## Li2AgI3 (Cc, no. 9)
r²SCAN + spin-orbit coupling results
r2SCAN gap with the coupling: 3.33 eV

## Fr3KH4 (Cmmm)
r²SCAN + spin-orbit coupling results
r2SCAN gap with the coupling: 2.02 eV

## YAgTe2 (P2_1/c, no. 14)
r²SCAN + spin-orbit coupling results
r2SCAN gap with the coupling: 0.56 eV

## LiHfO(PO4) (C2/c, no. 15)
r²SCAN + spin-orbit coupling results
r2SCAN gap with the coupling: 5.50 eV

## La6RhCl11 (C2/m, no. 12)
r²SCAN + spin-orbit coupling results
r2SCAN gap with the coupling: 0.80 eV

## C26H38N6Ni (C2/m)
r²SCAN + spin-orbit coupling results
r2SCAN gap with the coupling: 3.67 eV

## Cs2MgZn2Se4 (C2/m, no. 12)
r²SCAN + spin-orbit coupling results
r2SCAN gap with the coupling: 2.73 eV

## Cs2BeGeO4 (Fddd)
r²SCAN + spin-orbit coupling results
r2SCAN gap with the coupling: 4.58 eV